Simulation summary

- Nd2Ga2Sb (R-3m): DFT (r2SCAN) unit cell volume (hexagonal axes, Z = 3) 396.8 Å³
- SiO2 (Cmcm): non-SCC DFTB (tight binding) unit cell volume 858.2 Å³, number of atoms in the cell 48
- B1 niobium carbide: DFT-PBEsol unit cell volume (8 atoms) 88.00 Å³
- Rb<sub>2</sub>AlBO<sub>4</sub> (F-43m, no. 216): DFT (r2SCAN) unit-cell volume 416.3 Å³, number of atoms in the cell 32
- Ca<sub>2</sub>CuWO<sub>6</sub> (P-1, no. 2): r²SCANh cell volume V 232.0 Å³, number of atoms in the cell 20, volume per atom 11.60 Å³
- NaScPd<sub>2</sub> (P4/mmm, no. 123): PET-OMAD-S (machine-learned potential) conventional cell volume (Z = 1) 73.41 Å³
- spinel zinc gallate (Fd-3m, no. 227): DFT-PBEsol unit-cell volume 582.6 Å³, number of formula units Z 8
- Ta4NbMo3C4 (Pm): DFT-PBEsol cell volume (Z = 1) 157.5 Å³
- TaWRu<sub>3</sub>Co<sub>3</sub> (P4mm, no. 99): revTPSS unit cell volume (8 atoms) 102.4 Å³
- ZrS<sub>2</sub> (zirconium disulfide) (P6<sub>3</sub>/mmc, no. 194): r²SCAN+D3(BJ) cell volume V 135.6 Å³, number of formula units Z 2
- W2FeNiB2 (Pmn21): DFT (r2SCAN) unit cell volume 123.7 Å³, number of formula units Z 2, volume per atom 10.31 Å³
- TlPdCrF<sub>6</sub> (Pmmm, no. 47): r²SCAN+U cell volume 138.9 Å³, number of formula units Z 1
- Ca<sub>6</sub>Ni<sub>3</sub>PdRh<sub>2</sub> (Immm, no. 71): DFT (r2SCAN) volume of the conventional unit cell (24 atoms) 477.3 Å³
- ThAu (Cmcm, no. 63): SevenNet-l3i5 (machine-learned potential) unit cell volume (Z = 4) 211.0 Å³
- BaZnOTe (P6<sub>3</sub>mc, no. 186): DFT-PBEsol unit cell volume (8 atoms) 200.2 Å³
- Hf<sub>5</sub>BN<sub>4</sub> (I4/m, no. 87): vdW-DF3-opt1 volume of the conventional unit cell (Z = 2) 238.3 Å³, volume per atom 11.91 Å³
- Ti<sub>5</sub>Mo<sub>3</sub> (Pmm2, no. 25): r²SCAN+rVV10 cell volume 129.6 Å³, number of formula units Z 1
- V<sub>2</sub>S<sub>5</sub> (vanadium pentasulfide) (P-3m1, no. 164): r²SCAN+rVV10 conventional cell volume (14 atoms) 279.4 Å³
- BaSc<sub>2</sub>SnO<sub>6</sub> (P4/mmm, no. 123): MS-PBEl unit-cell volume (Z = 1) 141.3 Å³
- ordered Sn<sub>0.25</sub>Ge<sub>0.75</sub> (P-4m2, no. 115): GFN1-xTB (tight binding) volume of the conventional unit cell (4 atoms) 104.3 Å³
- SrCuSbSe<sub>3</sub> (P2<sub>1</sub>/m, no. 11): r²SCAN+rVV10 cell volume V 303.2 Å³, number of atoms in the cell 12
- Ba<sub>3</sub>TeO<sub>6</sub> (barium orthotellurate) (R-3, no. 148): DFT (r2SCAN) unit cell volume (hexagonal axes) 1124 Å³, number of formula units Z 6
- Zr2CoRu (P4/mmm): DFT (r2SCAN) volume of the unit cell 67.76 Å³, number of atoms in the cell 4
- Cs<sub>3</sub>Tl<sub>2</sub>GaO<sub>6</sub> (C2/m, no. 12): SevenNet-0 (machine-learned potential) unit-cell volume (24 atoms) 425.7 Å³